[r2SCAN] Pt7Sn8MoS8 in P1: unit cell volume = 473.0 Å³, number of atoms in the cell = 24, volume per atom = 19.71 Å³
[r2SCAN+rVV10] paraelectric barium aluminum oxide: unit cell volume (14 atoms) = 206.4 Å³, volume per atom = 14.74 Å³
[PBEsol] Zn7S2Se2Te3 in C2/m: unit cell volume = 550.4 Å³, number of formula units Z = 2, volume per atom = 19.66 Å³
[PBE] Pd5PbGa in R3m: unit cell volume (hexagonal axes) = 352.8 Å³, number of atoms in the cell = 21
[r2SCAN+rVV10] Na3Ac2PuTe6 in C2/m: unit cell volume (Z = 2) = 841.0 Å³, volume per atom = 35.04 Å³
[r2SCAN+U+rVV10] FeTiSnO6 in P2: unit cell volume (Z = 8) = 834.5 Å³
[PBEsol] Ga2InN3 in C2/m: unit cell volume = 254.3 Å³, number of atoms in the cell = 24
[SG4] Ti3Se in Pm-3n: unit cell volume = 121.8 Å³, number of formula units Z = 2, volume per atom = 15.22 Å³
[r2SCAN+D3(BJ)+SOC] Hf2TaSn in Ama2: unit cell volume (16 atoms) = 322.5 Å³, volume per atom = 20.16 Å³
[r2SCAN] CePd3In2 in Pnma: unit cell volume = 475.2 Å³, number of atoms in the cell = 24
[PET-OMat-S (machine-learned potential)] KSc2Cl6 in P-31m: unit cell volume (9 atoms) = 267.9 Å³
[r2SCAN+rVV10] Bi2S3 (bismuth sulphide) in P-3m1: unit cell volume = 132.6 Å³, number of atoms in the cell = 5
[PBE+U] Sr2LaFe4O8 in Cmmm: unit cell volume (Z = 2) = 431.4 Å³
[r2SCAN] Pb3SnS4 in Cmmm: unit cell volume (Z = 2) = 418.6 Å³
[r2SCAN+rVV10] PbGe5Br12 in C2/m: unit cell volume (36 atoms) = 1082 Å³
[PBEsol] ZrSiO4 (zirconium(IV) silicate) in Pmmm: unit cell volume = 126.5 Å³, number of formula units Z = 2
[MACE-MPA-0 (machine-learned potential)] CaPd2Ge2 in I4/mmm: unit cell volume = 192.3 Å³, number of formula units Z = 2, volume per atom = 19.23 Å³
[PET-OMat-S (machine-learned potential)] AgPd4Sn in F-43m: unit cell volume (24 atoms) = 424.4 Å³
[r2SCAN] SnMgO2 in P21/m: unit cell volume (Z = 2) = 128.4 Å³, volume per atom = 16.05 Å³
[r2SCAN+rVV10] LaIrNi in Imma: unit cell volume (Z = 4) = 208.5 Å³
[PET-OMAD-S (machine-learned potential)] ordered InP0.875Sb0.125 in P-4m2: unit cell volume = 422.5 Å³, number of atoms in the cell = 16
[r2SCAN+D3(BJ)] C14N2H6SeS in P1: unit cell volume = 272.9 Å³, number of atoms in the cell = 24
[PBEsol] vacancy-ordered double perovskite rubidium hexachlorozirconate: unit cell volume (36 atoms) = 1033 Å³
[r2SCAN] Hf3InO in Cmcm: unit cell volume (20 atoms) = 354.2 Å³